Computed values

According to r²SCAN with HSE06 band edges, N_{O} in yavapaiite-type BaHf(PO4)2 (Wyckoff 8j, x = 0.03, y = 0.26, z = 0.31) has a (0/+1) thermodynamic transition level above the valence band edge of 1.39 eV, a (0/+1) thermodynamic transition level below the conduction band edge of 5.44 eV, a (-1/0) thermodynamic transition level above the valence band edge of 2.52 eV and a (-1/0) thermodynamic transition level below the conduction band edge of 4.30 eV. At the r2SCAN level, Rb2Al2Sb2O7 in P-3m1 shows a hole effective mass in the ab plane of 7.7 m₀ and a hole mass parallel to the c-axis of 3.0 m₀. According to r²SCAN+rVV10, Rb2H4TeO6 in C2/c has a distance to the convex hull of 0.0 meV per atom, a cohesive energy (E_coh) of 3.73 eV/atom, a volumetric mass density of 3.69 g cm⁻³ and an energy of formation including the spin-orbit interaction of -1.374 eV/atom. According to r2SCAN, the (110) CuAlGeS4 surface in I-4 (outermost layer half a plane of GeS2, subsurface CuAlS2) has a filled surface-state level above Ev of 0.18 eV, an energy separation of unfilled surface states below the conduction-band bottom of 0.11 eV and a scalar surface stress ½ Tr f (positive if tensile) of 1.6 N/m.